- RuNi2Zn3 [No. 123]: AM05 (remark: doubtful: it includes the strain energy of another functional's geometry) heat of formation -0.12 eV per atom